{"formula": "hexagonal PdZrGe", "sg": "P63mc, hexagonal", "xc": "DFT-r2SCAN", "volume of the conventional unit cell [Å³]": 106.5, "number of formula units Z": 2}
{"formula": "tetragonal Pd2Li3", "sg": "I4/mmm, tetragonal", "xc": "r²SCAN+D4", "volume of the conventional unit cell [Å³]": 133.6, "number of atoms in the cell": 10, "volume per atom [Å³]": 13.36}
{"formula": "SiP2O6F2", "sg": "P-3", "xc": "SevenNet-0+D3(BJ) (machine-learned potential)", "volume of the conventional unit cell [Å³]": 133.0, "number of atoms in the cell": 11}
{"formula": "InB4P5", "sg": "R3m", "xc": "TM", "volume of the conventional unit cell (hexagonal axes, 30 atoms) [Å³]": 407.1, "volume per atom [Å³]": 13.57}
{"formula": "monoclinic Hg2Si2O5", "sg": "C2, monoclinic", "xc": "DFT-r2SCAN", "volume of the conventional unit cell (Z = 2) [Å³]": 300.4}
{"formula": "rock-salt yttrium monoselenide", "xc": "PET-OMat-S (machine-learned potential)", "volume of the conventional unit cell [Å³]": 192.0, "number of atoms in the cell": 8, "volume per atom [Å³]": 24.00}
{"formula": "hexagonal AlTaZrC", "sg": "P63mc, hexagonal", "xc": "DFT-PBEsol", "volume of the conventional unit cell (8 atoms) [Å³]": 123.0, "volume per atom [Å³]": 15.37}
{"formula": "monoclinic WV4Ti", "sg": "C2/m, monoclinic", "xc": "DFT-r2SCAN", "volume of the conventional unit cell [Å³]": 175.9, "number of atoms in the cell": 12}
{"formula": "tetragonal U3P2S2", "sg": "I-4, tetragonal", "xc": "DFT-r2SCAN", "volume of the conventional unit cell [Å³]": 592.2, "number of atoms in the cell": 28}
{"formula": "tetragonal SnAlGaMgAs4", "sg": "I-4, tetragonal", "xc": "r²SCAN+rVV10", "volume of the conventional unit cell (16 atoms) [Å³]": 397.0}
{"formula": "ZnPt3O7", "sg": "Pmn21", "xc": "r²SCAN+U", "volume of the conventional unit cell (Z = 2) [Å³]": 238.5}
{"formula": "triclinic C4H15B11Br6Ge", "sg": "P-1, triclinic", "xc": "r²SCAN+D3(BJ)", "volume of the conventional unit cell (Z = 2) [Å³]": 982.0}
{"formula": "RuP", "sg": "Pnma", "xc": "PET-MAD-S 1.6 (machine-learned potential)", "volume of the conventional unit cell [Å³]": 108.6, "number of formula units Z": 4, "volume per atom [Å³]": 13.58}
{"formula": "Hg3ZnSeTe3", "sg": "R3m", "xc": "PET-MAD-S 1.6 (machine-learned potential)", "volume of the conventional unit cell (hexagonal axes) [Å³]": 772.9, "number of formula units Z": 3}
{"formula": "monoclinic PtTiS4", "sg": "P2/m, monoclinic", "xc": "rev-vdW-DF2", "volume of the conventional unit cell [Å³]": 113.4, "number of atoms in the cell": 6}
{"formula": "RbAlO2", "sg": "Fd-3m", "xc": "LAK", "volume of the conventional unit cell [Å³]": 519.0, "number of formula units Z": 8, "volume per atom [Å³]": 16.22}
{"formula": "orthorhombic Mg2CuF6", "sg": "Cmce, orthorhombic", "xc": "DFT-r2SCAN", "volume of the conventional unit cell (36 atoms) [Å³]": 383.0}
{"formula": "monoclinic C8H2Cl2O4Zn", "sg": "P21/c, monoclinic", "xc": "r²SCAN+rVV10", "volume of the conventional unit cell (68 atoms) [Å³]": 867.7, "volume per atom [Å³]": 12.76}
{"formula": "hexagonal Sn2InLa6", "sg": "P-62m, hexagonal", "xc": "r²SCAN+D3(BJ)-ATM", "volume of the conventional unit cell [Å³]": 300.8, "number of formula units Z": 1}
{"formula": "monoclinic N2SeS2O2", "sg": "C2/c, monoclinic", "xc": "r²SCAN+D3(BJ)", "volume of the conventional unit cell [Å³]": 495.6, "number of formula units Z": 4}
{"formula": "orthorhombic PdPtTa2", "sg": "Cmmm, orthorhombic", "xc": "DFT-r2SCAN", "volume of the conventional unit cell [Å³]": 128.7, "number of formula units Z": 2}
{"formula": "rhombohedral RhRbF6", "sg": "R-3m, rhombohedral", "xc": "DFT-HSE06", "volume of the conventional unit cell (hexagonal axes) [Å³]": 408.8, "number of atoms in the cell": 24}
{"formula": "orthorhombic NbW2Si6", "sg": "Fmmm, orthorhombic", "xc": "DFT-PBE", "volume of the conventional unit cell (36 atoms) [Å³]": 505.7, "volume per atom [Å³]": 14.05}
{"formula": "AlB2-type niobium diboride", "sg": "P6/mmm, hexagonal", "xc": "PBE0", "volume of the conventional unit cell (Z = 1) [Å³]": 27.30}
{"formula": "cubic BiHgBaK", "sg": "F-43m, cubic", "xc": "SevenNet-l3i5 (machine-learned potential)", "volume of the conventional unit cell (16 atoms) [Å³]": 626.4}
{"formula": "Zr3N4", "sg": "Pnma", "xc": "DFT-r2SCAN", "volume of the conventional unit cell [Å³]": 347.8, "number of atoms in the cell": 28}
{"formula": "monoclinic Al12Zn6CrMoW4", "sg": "Pm, monoclinic", "xc": "r²SCAN+rVV10", "volume of the conventional unit cell [Å³]": 344.4, "number of formula units Z": 1, "volume per atom [Å³]": 14.35}
{"formula": "monoclinic Ir2CaBaO8", "sg": "C2, monoclinic", "xc": "DFT-r2SCAN", "volume of the conventional unit cell [Å³]": 372.9, "number of formula units Z": 2}
{"formula": "Bi4SSe3Te2", "sg": "R3m", "xc": "HSE06+D3(BJ)", "volume of the conventional unit cell (hexagonal axes) [Å³]": 852.1, "number of atoms in the cell": 30, "volume per atom [Å³]": 28.40}
{"formula": "Ge5Si11", "sg": "Pm", "xc": "GFN1-xTB (tight binding)", "volume of the conventional unit cell (16 atoms) [Å³]": 362.5, "volume per atom [Å³]": 22.65}
{"formula": "GaBi", "sg": "Pm-3m", "xc": "DFT-PBEsol", "volume of the conventional unit cell (Z = 1) [Å³]": 48.90}
{"formula": "trigonal In3Ag2Ni", "sg": "P3m1, trigonal", "xc": "DFT-PBEsol", "volume of the conventional unit cell (6 atoms) [Å³]": 114.7}